DFT results

| formula | space group | system | method | remark | result |
|---|---|---|---|---|---|
| Ba$_2$ScWO$_6$ | C2/m | - | r²SCAN+U | - | calculated minimum direct energy gap 1.18 eV; bandgap calculated with spin–orbit coupling (SOC) 1.17 eV |
| TiTa2Fe8Al | P3m1 | - | r²SCAN | metallic, and in good metals electrons carry most of the heat | ratio of bulk modulus to shear modulus 1.74; longitudinal wave speed c$_L$ 5.57 km s⁻¹; shear sound velocity 3.18 km s⁻¹; v$_m$ 3.53 km s⁻¹; Debye temperature θ$_D$ 446 K; amorphous limit of the lattice thermal conductivity 1.2 W/(m·K) |
| NiCuAu | C2/m | - | r²SCAN | - | formation energy per atom 0.05 eV/atom |
| Sn$_2$AsS | R$\bar{3}$m | - | r²SCAN | - | optical dielectric constant (real part, 633 nm) 20; Im(ε) at 633 nm 56 |
| Ta2Ru2RhCo3 | C2/m | - | GGA-PBEsol | - | minimum optical phonon frequency ω$_{min}$ at the Γ point (imaginary modes negative) 72.04 cm-1; λ$_{ep}$ 0.383; electron MFP at room temperature 5.523 nm |
| Cs3Pu4Cl12 | Im-3 | - | r²SCAN+U | - | total magnetic moment per atom 1.21 μB per atom |
| RbMnSe$_2$ (100) surface | I$\bar{4}$m2 | t$_{film}$ = 7.9 Å | GGA-PBEsol | - | density of states N(E) averaged over approximately E$_F$ ± 0.2 eV 0.469 states/eV per atom; spin polarisation in the vicinity of the Fermi level 92.06 %; highest spin moment of any atom 3.762 μB |
| Na$_3$Bi (sodium bismuthide) | P$\bar{3}$c1 | vacancy on the bismuth sublattice (VBi), at the defect's most favorable μ limit | r²SCAN+rVV10 with HSE06 band edges | further charges may be stable | energy of formation for net charge +3 with the electron chemical potential at the VBM -0.10 eV; energy of formation for net charge +2 with the electron chemical potential at the VBM -0.42 eV |